Crystal	Space group	System	Theory	Remark	Substitution energy E_sub [eV]
ordered Sc₀.₂₅In₀.₂₅Al₀.₅N	C2/m, No. 12	Pb(Al) defect, 1 in 8	MACE-MPA-0 (machine-learned potential)	-	5.92
ordered ZnSe₀.₁₂₅Te₀.₈₇₅	Pmm2, No. 25	Cu(Zn) defect (site 5 of 6), 1 in 16	r2SCAN	-	1.30
GaZn₂PtSc₄	R-3m, No. 166	Hf(Sc) defect (8-fold site), 1 in 16	HSE06	-	0.56
β-AlAgO₂	-	Se(Ag) defect, 1 in 8	PBEsol	-	1.56
ZrNiZn3	P-1	Al substituting for Zn (6-fold site), 1 in 18	PBEsol	-	-0.42
ordered Mg₀.₁₂₅Cd₀.₃₇₅Hg₀.₅Te	Pm, No. 6	Bi(Hg) defect (site 1 of 4), 1 in 8	r2SCAN+rVV10	doubtful: it includes the strain energy of another functional's geometry	1.29
ordered Cd₀.₂₅Zn₀.₇₅Se₀.₂₅Te₀.₇₅	R3m, No. 160	Bi(Te) defect (site 3 of 3), 1 in 12	HSE06	doubtful: it includes the strain energy of another functional's geometry	2.28
AlIn₆P₆As	P1, No. 1	Si(P) defect (site 4 of 6), 1 in 12	SevenNet-l3i5 (machine-learned potential)	-	1.44
AgPt₄La	F-43m, No. 216	Cd(Ag) defect, 1 in 4	BLYP	-	-0.60
YSi₂	P6/mmm, No. 191	Gd(Y) defect, 1 in 8	r2SCAN	-	0.01
W₃Ta₂S₈Se₂	P1, No. 1	vanadium atom occupying a Ta lattice site (site 2 of 2), 1 in 4	PET-MAD-S 1.6 (machine-learned potential)	doubtful: it includes the strain energy of another functional's geometry	0.62
Al₆C₃N₂	R-3m, No. 166	Be(Al) defect (next to 1 N), 1 in 24	r2SCAN+D3(BJ)-ATM	-	-0.02
Sc4InAlN6	P3m1	O substituting for N (site 1 of 6), 1 in 24	r2SCAN	-	-2.80